crystal; symmetry; case; method; remark; result
V4Mo3; R-3m; -; r²SCAN; metallic, and in good metals electrons carry most of the heat; "Wiedemann–Franz electronic thermal conductivity at 300 K 53 W/m-K; B/G 4.27; longitudinal sound velocity 6.03 km s⁻¹; S-wave velocity V_S 2.55 km s⁻¹; Debye sound velocity v_D 2.88 km s⁻¹; Θ_D 355 K; minimum lattice thermal conductivity 1.1 W/m-K"
LaBiO2S; P3m1, trigonal; -; r2SCAN shifted to the HSE06 gap+SOC; -; "long-wavelength refractive index 2.59; clamped-ion dielectric permittivity ε(∞) 6.70; refractive index at 589 nm 2.78; long-wavelength Δn 0.046; birefringence at a wavelength of 589 nm 0.052; Abbe no. 10"
Mn5Si; Cmmm; at 8 GPa; PBEsol+DMFT; -; "largest persistent d-electron local moment in the paramagnet 2.202 μB; maximum instantaneous local moment of a d shell 2.711 μB"
ordered AlSCl0.5Br0.5; Cm, monoclinic; -; rVV10; without LO-TO splitting; ω_max(Γ) 532 cm⁻¹
MnPaPu2O8; P-1; -; r2SCAN shifted to the HSE06 gap; -; "calculated absorption onset energy minus bandgap 0.15 eV; direct optical absorption onset E_onset at 10 μm⁻¹ 3.33 eV; α at 589 nm (direct transitions only) 0.00 per μm; ideal solar cell efficiency for a 0.5 μm thick absorber with direct absorption only 6.4 %"
tellurium(IV) fluoride; C2/c, monoclinic; -; r2SCAN+rVV10; -; "DOS effective mass m_d* of the conduction band 1.3 m_0; N_C (300 K) 3.7e+19 cm^-3; E_CB2 − E_CB1 0.91 eV; effective mass (holes) 2.9 m_0; density of states effective mass of holes 9.0 m_0; effective density of states in the valence band at 300 K 6.8e+20 cm^-3"
VAl2; I4/mmm; -; GGA-PBEsol; not the ground state; net magnetic moment μ 0.2 μB/atom
CuCdHgAlSe4; I-4; -; SCAN; -; volume 25 Å3/atom
VCr2(001) slab; I4/mmm, tetragonal; thickness t = 8.6 Å; GGA-PBEsol; -; net magnetic moment μ 0.6 μB/atom
PdTe2Se; P-1, triclinic; -; r2SCAN+rVV10; -; "⟨q_Bader⟩(Pd) -0.18 e; ⟨q_Bader⟩(Te) 0.19 e; ⟨q_Bader⟩(Se) -0.20 e"
δ-tantalum oxide nitride; -; -; r²SCAN; -; "shortest Ta–N distance 1.94 Å; shortest Ta–O distance 1.97 Å"
CuMg14CoO16; Pmmm, orthorhombic; -; r2SCAN+U shifted to the HSE06 gap; -; "n_a(589 nm) 1.93; RI at 589 nm (along b) 1.70; refractive index along the c axis at 589 nm 1.82"
half-Heusler LiAlGe; -; aluminum-on-lithium antisite defect (Al_Li), at the chemical potential limit most favorable to the defect; r2SCAN with HSE06 band edges; further charges may be stable; "defect formation energy at the valence band maximum (q = +2) 0.96 eV; defect formation energy at the valence band maximum (q = +1) 1.33 eV; defect formation energy at the valence band maximum (q = 0) 1.73 eV"
CsH3P2O7·H2O; P-1; -; r²SCAN; -; average electron effective mass 0.51 m_0
PdCoO2(01-12)/NbO(110); -; -; r2SCAN+rVV10; -; "separation work 2.76 J m⁻²; minimum distance across the interface d_min 1.93 Å; work function of PdCoO2 minus that of NbO 2.60 eV"
Cs4BiH; C2/c, monoclinic; -; r2SCAN+rVV10; -; "EFG V_zz (Bi) 18.1 ×10²¹ V/m²; bismuth electric field gradient (EFG) asymmetry parameter 0.31; modulus of the bismuth nuclear quadrupole coupling e²Qq/h 184 MHz; highest Bi NQR frequency 30.5 MHz; EFG V_zz (H) 0.042 ×10²¹ V/m²; hydrogen electric field gradient (EFG) asymmetry parameter 0.24"